PBEsol+DMFT predicts that CdPd3 [Pm-3m, no. 221] has a Sommerfeld coefficient γ of 6.552 mJ/(mol K²).
PBEsol+DMFT gives Cu5Rh [P-3m1, no. 164] a Sommerfeld coefficient γ of 8.466 mJ/(mol K²).
PBEsol+DMFT gives CuGa2Ir2MnTi2 [P-4m2, no. 115] a Sommerfeld coefficient γ of 6.888 mJ/(mol K²).
When VSi2 (P6422) is measured, the Sommerfeld coefficient is 6.06 mJ/(mol K²) (low-temperature specific heat). PBEsol+DMFT predicts that C40 VSi2 [P6422] has a Sommerfeld coefficient γ of 6.885 mJ/(mol K²).